crystal	space group	case	functional	electrical resistivity due to phonon scattering at 77 K in the Ziman approximation, using r2SCAN with any correction for spin-orbit interaction [uOhm cm]
AlPtGe	F-43m	spin-orbit: if heavy	the Boltzmann equation for a metal (r2SCAN, scaled by Ziman's formula, with PBEsol's spin-orbit correction)	2.30
BiNi2Sr5	I4/mcm	-	the Boltzmann equation for a metal (r2SCAN, scaled by Ziman's formula, with PBEsol's spin-orbit correction)	41.06